According to r²SCAN+U, NiIn2SnO6 [R3] (at 300 K) has a median phonon mean free path for heat conduction of 96 nm, a v_median of heat-carrying phonons of 3.1 km/s and a median phonon scattering time for heat-carrying modes of 25 ps. At the r²SCAN+rVV10 level, 4H-SnS2 (at 600 K) shows a median phonon mean free path for heat conduction of 27 nm, a v_median of heat-carrying phonons of 3.0 km/s and a median phonon scattering time for heat-carrying modes of 7.2 ps. According to r²SCAN+rVV10, Cs2PdSb2 [Cmcm, #63] (at 300 K) has a median phonon mean free path for heat conduction of 4.6 nm, a v_median of heat-carrying phonons of 1.2 km/s and a median phonon scattering time for heat-carrying modes of 4.1 ps. According to r²SCAN, olivine-type NaLuSiO4 (at 600 K) has a median phonon mean free path for heat conduction of 20 nm, a v_median of heat-carrying phonons of 2.9 km/s and a median phonon scattering time for heat-carrying modes of 6.5 ps. According to r²SCAN, Cu2(PO4)F [C2/c, #15] (at 300 K) has a median phonon mean free path for heat conduction of 1.3 nm and a median phonon scattering time for heat-carrying modes of 0.74 ps. According to r²SCAN+rVV10, MnV2Se4S2 [R3m] (at 600 K) has a median phonon mean free path for heat conduction of 31 nm, a v_median of heat-carrying phonons of 2.7 km/s and a median phonon scattering time for heat-carrying modes of 9.0 ps. At the r²SCAN+rVV10 level, RbCaAs [P4/nmm, #129] (at 600 K) shows a median phonon mean free path for heat conduction of 2.1 nm, a v_median of heat-carrying phonons of 1.8 km/s and a median phonon scattering time for heat-carrying modes of 1.4 ps. According to r²SCAN, Al5C3N [P63/mmc] (at 300 K) has a median phonon mean free path for heat conduction of 29 nm, a v_median of heat-carrying phonons of 5.4 km/s and a median phonon scattering time for heat-carrying modes of 5.5 ps. At the r²SCAN level, CuGeON [Pmc21, #26] (at 300 K) shows a median phonon mean free path for heat conduction of 81 nm, a v_median of heat-carrying phonons of 2.9 km/s and a median phonon scattering time for heat-carrying modes of 24 ps. According to r²SCAN, Ca2Al2O5 [Fmmm, #69] (at 300 K) has a median phonon mean free path for heat conduction of 35 nm, a v_median of heat-carrying phonons of 4.4 km/s and a median phonon scattering time for heat-carrying modes of 6.0 ps. According to r²SCAN+rVV10, Ga2Te5 [Cmc21, #36] (at 300 K) has a median phonon mean free path for heat conduction of 25 nm, a v_median of heat-carrying phonons of 1.3 km/s and a median phonon scattering time for heat-carrying modes of 19 ps. According to r²SCAN, Rb2PtC2 [P-3m1, #164] (at 600 K) has a median phonon mean free path for heat conduction of 7.4 nm, a v_median of heat-carrying phonons of 6.0 km/s and a median phonon scattering time for heat-carrying modes of 1.2 ps. At the r²SCAN+rVV10 level, Bi2Se2S [R-3m, #166] (at 600 K) shows a median phonon mean free path for heat conduction of 18 nm, a v_median of heat-carrying phonons of 1.6 km/s and a median phonon scattering time for heat-carrying modes of 10 ps. At the r²SCAN level, BiScO4 [Cmmm, #65] (at 300 K) shows a median phonon mean free path for heat conduction of 56 nm, a v_median of heat-carrying phonons of 3.3 km/s and a median phonon scattering time for heat-carrying modes of 17 ps. At the r²SCAN+rVV10 level, ordered Hg0.5Cd0.5S [P-4m2, #115] (at 300 K) shows a median phonon mean free path for heat conduction of 6.1 nm, a v_median of heat-carrying phonons of 1.4 km/s and a median phonon scattering time for heat-carrying modes of 4.0 ps. According to r²SCAN, GdBiO4 [C2/c, #15] (at 600 K) has a median phonon mean free path for heat conduction of 11 nm, a v_median of heat-carrying phonons of 2.4 km/s and a median phonon scattering time for heat-carrying modes of 3.8 ps. According to r²SCAN+rVV10, NaH6TeO6F [R3, #146] (at 300 K) has a median phonon mean free path for heat conduction of 15 nm, a v_median of heat-carrying phonons of 2.5 km/s and a median phonon scattering time for heat-carrying modes of 6.0 ps.